First-principles data

| crystal | space group | system | method | result |
|---|---|---|---|---|
| Hf₂VS₃Se₃ | P3m1 | on the lattice of Hf2SnS3Se3 | HISS | magnetic moment 0.1 μB/atom |
| Sr₂Au₄Zn₃Sn | P-4m2 | - | DFT (r2SCAN) | density 9.60 g/cm³ |
| MgHgTe₂ | P-4m2 | - | r²SCAN+rVV10 | bulk modulus 40 GPa |
| MnPd₄Au₄ | I4/mmm | - | DFT (r2SCAN) | states at the Fermi level per eV per atom of its element (Mn 3d) 0.15; states at the Fermi level per eV per atom of its element (Pd 4d) 0.30; states at the Fermi level per eV per atom of its element (Au 5d) 0.089 |